orthorhombic C4H4N2O10V4Zn (Cmcm) / r²SCAN+rVV10 / hole effective mass along the b axis 2.6 m_e / c-axis hole effective mass 3.6 m_e
Al2(CN2)3 (R-3c), Ti on Al's site / r²SCAN with HSE06 band edges / charge-state transition level (1+/0) referenced to the VBM 2.27 eV / charge-state transition level (1+/0) under the CBM 1.91 eV / charge-state transition level (0/1-) referenced to the VBM 3.85 eV / charge-state transition level (0/1-) under the CBM 0.33 eV